We ran r2SCAN+U on monoclinic MnTeO$_4$ (P2/c, monoclinic) and found that its unit cell volume is 141.8 Å³ and its number of formula units Z is 2.